First-principles data

When C10H4F2O2S (Pnma, No. 62) is calculated with rVV10, the cell volume V is 838.0 Å³ and the number of atoms in the cell is 76. When semi-Heusler MnCuSb is calculated with r2SCAN, the unit cell volume is 225.4 Å³ and the number of formula units Z is 4. When Fe5SiC (Cmc2_1, No. 36) is calculated with r2SCAN, the unit cell volume (Z = 8) is 588.0 Å³ and the volume per atom is 10.50 Å³. We ran r2SCAN+D4 on B4P2AsSb (R3m, No. 160) and found that its cell volume (hexagonal axes, 24 atoms) is 326.2 Å³ and its volume per atom is 13.59 Å³. When LuCuSn (P6_3mc, No. 186) is calculated with r2SCAN, the cell volume V (6 atoms) is 122.9 Å³ and the volume per atom is 20.49 Å³. When La2Ni3Au4 (Fmmm) is calculated with MACE-MPA-0 (machine-learned potential), the volume of the unit cell (36 atoms) is 675.2 Å³ and the volume per atom is 18.75 Å³. When SnSi2 (P3m1, No. 156) is calculated with PBE+rVV10L, the volume of the conventional unit cell (12 atoms) is 298.5 Å³. When Pt2CuAl (P4/mmm, No. 123) is calculated with AM05, the cell volume (4 atoms) is 54.17 Å³. We ran PBEsol on TiWNiAl5 (P2, No. 3) and found that its volume of the conventional unit cell (Z = 1) is 115.7 Å³. When Mg2RuH6 (C2/m, No. 12) is calculated with r2SCAN, the unit-cell volume is 145.3 Å³ and the number of formula units Z is 2. We ran PBE on A15-type V3Ge and found that its unit-cell volume (Z = 2) is 108.0 Å³ and its volume per atom is 13.50 Å³. We ran PBE on Ga3P2As (P3m1) and found that its volume of the conventional unit cell (Z = 1) is 133.0 Å³. When NiCr2S4 (C2/m) is calculated with r2SCAN, the cell volume (14 atoms) is 226.0 Å³. We ran PBEsol on Au3Ga3S3Te2Se (Cm) and found that its cell volume (Z = 2) is 576.9 Å³ and its volume per atom is 24.04 Å³. We ran PBEsol on Mo5GeSi4 (P4/mmm, No. 123) and found that its unit cell volume is 139.9 Å³, its number of atoms in the cell is 10 and its volume per atom is 13.99 Å³. We ran r2SCAN+D3(BJ)-ATM on rhombohedral LaAlO3 (R-3c) and found that its volume of the conventional unit cell (hexagonal axes) is 325.0 Å³ and its number of formula units Z is 6. When TbZrSb (I4/mmm, No. 139) is calculated with r2SCAN+rVV10, the unit cell volume is 302.2 Å³ and the number of atoms in the cell is 12. We ran r2SCAN+U on V5O12 (P2_1/c, No. 14) and found that its conventional cell volume is 1000 Å³ and its number of formula units Z is 4. When Mn2Al3Si2 (Cm, No. 8) is calculated with r2SCAN, the unit cell volume is 182.9 Å³ and the number of formula units Z is 2. We ran r2SCAN on δ-WN (P-6m2) and found that its volume of the unit cell (2 atoms) is 20.36 Å³ and its volume per atom is 10.18 Å³. We ran r2SCAN+rVV10 on NaSnP (R-3m) and found that its cell volume (hexagonal axes, 18 atoms) is 425.2 Å³. When AgRhSe2 (R3m) is calculated with r2SCAN, the volume of the unit cell (hexagonal axes) is 249.7 Å³ and the number of atoms in the cell is 12. We ran rev-vdW-DF2 on RbI2 (P-1, No. 2) and found that its unit-cell volume is 562.6 Å³ and its number of atoms in the cell is 12. We ran MACE-MPA-0 (machine-learned potential) on orthorhombic tridymite (SiO2) (C222_1, No. 20) and found that its unit cell volume is 379.2 Å³ and its number of atoms in the cell is 24.